First-principles data

compound  space group  functional  result
Pt₃PdSiGe₃  Pm, monoclinic  DFT (PBEsol)  cell volume (8 atoms) 126.4 Å³
BiVO4  P4/nbm  DFT (PBE)  unit-cell volume 156.1 Å³; number of formula units Z 2; volume per atom 13.01 Å³
Pb₂SeTe  P3m1, trigonal  DFT (PBE)  conventional cell volume 164.3 Å³; number of formula units Z 1
ZnCdAu₂  P4/mmm, tetragonal  DFT (PBEsol)  volume of the unit cell 67.01 Å³; number of formula units Z 1
CuSc₃O  Cmcm, orthorhombic  DFT (PBEsol)  volume of the unit cell (Z = 4) 313.2 Å³
PrNaO₂  I4₁/amd, tetragonal  r2SCAN meta-GGA  cell volume V (Z = 4) 243.2 Å³
VSi6C6HS2  P3m1  r2SCAN meta-GGA  volume of the conventional unit cell 378.2 Å³; number of formula units Z 2
TiNa₂O₃  C2/c, monoclinic  r2SCAN meta-GGA  cell volume 318.0 Å³; number of atoms in the cell 24; volume per atom 13.25 Å³